Cm(OH)₂Br (P2₁/m)
functional: r2SCAN
theoretical least direct gap: 4.19 eV

SrAgZn₂Si₂ (P3̄m1)
functional: PBEsol
remark: without LO-TO splitting
highest zone-center phonon: 283 cm⁻¹

C20H24N8O6S6 (P-1)
functional: r²SCAN+rVV10
distance to the next valence band: 1.56 eV

Mo₁₁TcGe₁₂Si₁₂ (Amm2)
functional: r2SCAN
formation energy: -0.25 eV per atom